DFT results

MACE-MPA-0 (machine-learned potential) gives GaAlN2 in P3m1 a unit cell volume of 134.2 Å³ and a number of formula units Z of 3.
PBE predicts that Nd3Y5Fe2Zn2 in F-43m has a unit cell volume (Z = 8) of 2411 Å³.
LDA gives rock-salt CaS a conventional cell volume of 172.4 Å³ and a number of formula units Z of 4.
PBEsol gives Sc7AlN8 in Fmm2 a unit cell volume of 815.4 Å³, a number of formula units Z of 4 and a volume per atom of 12.74 Å³.
r²SCAN+D3(BJ) predicts that Ba2MgO3 in C2/c has a cell volume (Z = 8) of 837.7 Å³.
PBE0 gives orthorhombic Ruddlesden–Popper La4Ni3O10 in Cmce a unit cell volume (Z = 4) of 828.9 Å³.
PET-OMAD-S (machine-learned potential) predicts that α-AlF3 in R-3c has a unit cell volume (hexagonal axes, 24 atoms) of 268.5 Å³.
EAM (force field) gives L11 NiCu in R-3m a conventional cell volume (hexagonal axes) of 67.96 Å³ and a number of formula units Z of 3.